DFT results

- ScCuSe2 (space group C2/m): DD-RSH-CAM calculated bandgap energy 1.87 eV
- amorphous Fe49Co27B24: DFT-r2SCAN (remark: a learned potential made the glass) harmonic lattice specific heat C_V at 100 K 0.227 kJ/(kg K), harmonic lattice specific heat C_V at 150 K 0.331 kJ/(kg K), harmonic lattice specific heat C_V at 200 K 0.395 kJ/(kg K), harmonic lattice specific heat C_V at 250 K 0.437 kJ/(kg K), harmonic lattice specific heat C_V at 300 K 0.464 kJ/(kg K), harmonic lattice specific heat C_V at 400 K 0.496 kJ/(kg K)
- Pd5Si3 (space group Amm2): DFT-r2SCAN current spin polarisation (positive for majority spin) 0.00 %, ħω_p (minimum over directions) 3.76 eV, maximum plasma frequency over all directions 5.61 eV, resistivity scaling figure of merit ρ_0 × λ 20.7 10⁻¹⁶ Ω m², ρλ along the best axis 14.1 10⁻¹⁶ Ω m², ρ × λ (worst-case axis) 27.9 10⁻¹⁶ Ω m²
- tetragonal In₂TeSe (space group P4mm): OFR2 density of states N(E) averaged over approximately E_F ± 0.2 eV 0.411 states/eV per atom, average Fermi velocity 8.788 10⁵ m/s
- orthorhombic Hf₂ZnGe₄ (space group Cmcm): DFT-r2SCAN volume per atom 17.3 Å³/atom
- GdNiAl2 (space group Cmcm): DFT-r2SCAN absolute ratio of negative- to positive-Grüneisen mode contributions to thermal expansion at 300 K, calculated with r²SCAN 0.00 %, fully quasi-harmonic mean linear thermal expansivity at T = 300 K computed with r2SCAN 9.7 ppm/K
- HoCoB5O10 (space group P21/c): r2SCAN+U ratio of bulk to shear moduli (K/G) 2.55, longitudinal sound velocity 7.21 km s⁻¹, transverse sound velocity 3.66 km s⁻¹, average sound speed v_avg 4.10 km s⁻¹, Debye temperature 591 K, minimum lattice thermal conductivity κ_min 1.9 W/(m K)
- YIr₂(111) [Fd3̄m] deposited on MgF₂(101) [P4₂/mnm]: r2SCAN+rVV10 d_min (film–substrate) 2.25 Å
- rhombohedral Sc₆OsO₁₂ (space group R3̄): DFT-r2SCAN absolute local spin moment on Os including SOC 0.84 μ_B
- rhombohedral Nb₃O (space group R3̄c): PBEsol+DMFT at 600 K with a fixed double counting, paramagnetic PM-state E_gap (DMFT) 0.0 eV, DFT+DMFT mass enhancement factor 1.11, DMFT Sommerfeld coefficient C_el/T per formula unit 7.0 mJ/(mol K²), instantaneous local moment (DFT+DMFT) 1.707 μ_B, long-time μ_loc (DMFT) 0.10 μ_B
- NbTe3 (space group Cmcm): r2SCAN+rVV10 volumetric mass density 7.33 g/cm^3, decomposition energy (negative if stable) 18 meV atom⁻¹, cohesion energy 3.96 eV atom⁻¹, electronic DOS g(E_F) 0.41 per eV per atom
- triclinic Sb₂Se (space group P1): r2SCAN+rVV10 shifted to the HSE06 gap calculated blueshift of the absorption onset from the bandgap 0.25 eV, absorption threshold for vertical transitions at α = 10 μm⁻¹ 1.06 eV, coefficient of direct absorption for 589 nm light 30 per μm, ideal solar cell efficiency η (thickness L = 0.5 μm, direct absorption) 20.0 %
- orthorhombic NiAuTe (space group Pnma): r2SCAN+rVV10 volumetric mass density 11.54 g/cm^3, decomposition energy (negative if stable) 160 meV atom⁻¹, cohesion energy 3.72 eV atom⁻¹, electronic DOS g(E_F) 0.55 per eV per atom
- orthorhombic HfSnO₄ (space group Cmmm): DFT-HSE06 calculated bandgap energy 4.17 eV
- Lu5Pd2Sb (space group I4/mcm): DFT-r2SCAN calculated bandgap energy 0.00 eV
- monoclinic CmBr₂Cl (space group Pm): r2SCAN+rVV10 electron effective mass m_n* (density of states) 17 m_e, effective density of states for electrons at T = 300 K 1.8e+21 per cm³, energy offset of the next same-spin conduction band 0.00 eV, effective mass of holes 2.9 m_e, hole DOS mass m_dh 4.0 m_e, valence band effective density of states N_v at 300 K 2e+20 per cm³
- cubic Ti₂WPt (space group Fm3̄m): MS-B86bl (remark: doubtful) density of states N(E) averaged over approximately E_F ± 0.2 eV 0.245 states/eV per atom
- CuHg2AlTe4 (space group Pmn21), temperature: 300, bands: hse06, carriers: electrons, doping: 19: perturbation theory (r2SCAN) ε_inf specified in the AMSET settings 10.9
- orthorhombic N₂O (space group Pnma): HSE06+D3 volume per atom 16.1 Å³/atom
- monoclinic TmP₅ (space group P2₁/m), at 300 kelvin: DFT-r2SCAN lattice thermal conductivity κ_L of an individual 100 nm crystallite along the a axis 3.2 W/(m K), b-axis lattice thermal conductivity of a single 100 nm grain 5.1 W/(m K), lattice thermal conductivity along the c axis within a single 100 nm grain 4.0 W/(m K)
- AgSbO₃/PbTiO₃ heterojunction (substrate: AgSbO₃(001)): a dielectric-dependent hybrid with spin–orbit coupling band offset VBM(AgSbO₃) − VBM(PbTiO₃) -0.576 eV, calculated band gap of AgSbO₃ 1.001 eV, calculated band gap of PbTiO₃ 2.404 eV
- In3GaSe4 (space group R3m): HSE06+D3(BJ) calculated bandgap energy 1.11 eV
- orthorhombic BiSc₂MoO₈ (space group Cmmm): DFT-r2SCAN imaginary part of the interband dielectric function at 0.5 eV 0.00, imaginary part of the interband dielectric function at 0.75 eV 0.00, imaginary part of the interband dielectric function at 1 eV 0.00, imaginary part of the interband dielectric function at 1.25 eV 0.01, imaginary part of the interband dielectric function at 1.5 eV 0.07, imaginary part of the interband dielectric function at 2 eV 1.1
- orthorhombic Lu₂TiO₅ (space group Cmcm): r2SCAN, of the electrons alone, at long wavelengths double refraction 0.068, index of refraction (n) 2.040